{"formula": "Ga4NSb3", "sg": "P3m1", "xc": "DFT (r2SCAN)", "crystal density [g/cm^3]": 5.585, "average nearest-neighbor distance [Å]": 2.397, "a [Å]": 4.096, "c [Å]": 13.47, "mean distance between the antimony site and the 4 closest atoms [Å]": 2.604}